{"compound": "Zr3Ni2IrZn3", "space_group": "P-62m", "method": "DFT-r2SCAN", "EFG tensor eigenvalue Vzz for Zr [×10²¹ V/m²]": 2.21, "Zr quadrupolar asymmetry parameter ηQ": 0.49, "magnitude of CQ(Zr) [MHz]": 9.41, "highest NQR transition frequency for Zr [MHz]": 2.71, "EFG tensor eigenvalue Vzz for Ni [×10²¹ V/m²]": 6.73, "Ni quadrupolar asymmetry parameter ηQ": 0.00}